HgBiSb in I4mm, tetragonal | r2SCAN+rVV10 | average Bader volume of Hg 29.0 Å3 | average Bader volume of Bi 31.6 Å3 | average Bader volume of Sb 30.1 Å3
Li4CoO4 in P-1 | r2SCAN+U | magnetic moment 0.00 μ_B/atom
Nb2Rh2InBi in I-42d, tetragonal | r2SCAN | distance to the convex hull 13 meV per atom | cohesive energy (E_coh) 5.10 eV atom⁻¹ | mass per unit volume 9.85 g/cm3 | formation enthalpy with spin-orbit coupling -0.335 eV atom⁻¹
Hf3O3N2 in Cmc21, electrons | HSE06+SOC | S (900 K, doping 1e+18 cm⁻³) -778 uV/K | S (900 K, doping 1e+19 cm⁻³) -580 uV/K | S (900 K, doping 1e+20 cm⁻³) -382 uV/K | S (900 K, doping 1e+21 cm⁻³) -190 uV/K